Within DFT-HSE06, MgSn2Te4 (space group C2/m, no. 12) is found to have a calculated minimum vertical gap between the valence and conduction bands of 0.62 eV, a bandgap calculated with spin–orbit coupling (SOC) of 0.19 eV and a calculated direct gap E_g,dir with spin-orbit coupling included of 0.56 eV.

Cs2KF3 (space group Immm, no. 71) was studied in DFT-HSE06, where its calculated minimum vertical gap between the valence and conduction bands equals 7.40 eV and its bandgap calculated with spin–orbit coupling (SOC) equals 7.39 eV.

Ca2VO3 (space group P-3m1, no. 164) was studied in GW (G0W0 from r2SCAN), where its calculated minimum vertical gap between the valence and conduction bands equals 3.03 eV, its bandgap calculated with spin–orbit coupling (SOC) equals 3.01 eV, its spectral weight of the quasiparticle peak at the VBM equals 0.68 and its renormalisation factor Z at the conduction-band minimum equals 0.77.

Bi(N3)3 (space group P-1) was studied in DFT-HSE06, where its calculated minimum vertical gap between the valence and conduction bands equals 3.24 eV and its bandgap calculated with spin–orbit coupling (SOC) equals 2.64 eV.

Within DFT-HSE06, normal spinel MnGa2O4 is found to have a calculated minimum vertical gap between the valence and conduction bands of 3.20 eV and a bandgap calculated with spin–orbit coupling (SOC) of 3.20 eV.

PbP2O7 (space group P21, no. 4) was studied in DFT-HSE06, where its calculated minimum vertical gap between the valence and conduction bands equals 3.65 eV, its bandgap calculated with spin–orbit coupling (SOC) equals 3.67 eV and its calculated direct gap E_g,dir with spin-orbit coupling included equals 3.68 eV.

Within DFT-HSE06, Zn2Al4Si5O18 (space group Cccm, no. 66) is found to have a calculated minimum vertical gap between the valence and conduction bands of 6.36 eV.

Within DFT-HSE06, BiNb3S6 (space group P6322) is found to have a calculated minimum vertical gap between the valence and conduction bands of 0.32 eV.

Within DFT-HSE06, MgZnBr4 (space group C2/m, no. 12) is found to have a calculated minimum vertical gap between the valence and conduction bands of 4.67 eV, a bandgap calculated with spin–orbit coupling (SOC) of 4.51 eV and a calculated direct gap E_g,dir with spin-orbit coupling included of 4.51 eV.

MgSb2Te4 (space group R-3m, no. 166) was studied in DFT-HSE06, where its calculated minimum vertical gap between the valence and conduction bands equals 0.95 eV and its bandgap calculated with spin–orbit coupling (SOC) equals 0.67 eV.

Within DFT-HSE06, Sr2Ca2Sb2S (space group I4/mmm, no. 139) is found to have a calculated minimum vertical gap between the valence and conduction bands of 1.68 eV, a bandgap calculated with spin–orbit coupling (SOC) of 1.23 eV and a calculated direct gap E_g,dir with spin-orbit coupling included of 1.49 eV.

Within DFT-HSE06, NaMg2CoH8 (space group P-3m1, no. 164) is found to have a calculated minimum vertical gap between the valence and conduction bands of 3.86 eV and a bandgap calculated with spin–orbit coupling (SOC) of 3.04 eV.

Within DFT-HSE06, GeO (space group P212121, no. 19) is found to have a calculated minimum vertical gap between the valence and conduction bands of 1.67 eV and a bandgap calculated with spin–orbit coupling (SOC) of 1.63 eV.

Within DFT-r2SCAN, AcAg3F8 (space group Cm, no. 8) is found to have a calculated minimum vertical gap between the valence and conduction bands of 0.55 eV and a bandgap calculated with spin–orbit coupling (SOC) of 0.50 eV.

rhombohedral AgBiSe2 (space group R-3m) was studied in DFT-HSE06, where its calculated minimum vertical gap between the valence and conduction bands equals 1.45 eV, its ρ_calc equals 7.92 g/cm^3 and its ΔE vs. competing phases equals 4 meV atom⁻¹. When AgBiSe2 (room-temperature phase, hexagonal, P-3m1) is measured, the density is 7.94 g/cm³ (298 K, X-ray).

Within DFT-HSE06, Ra3Si6O12N2 (space group P-3, no. 147) is found to have a calculated minimum vertical gap between the valence and conduction bands of 6.32 eV, a bandgap calculated with spin–orbit coupling (SOC) of 5.99 eV and a calculated direct gap E_g,dir with spin-orbit coupling included of 6.31 eV.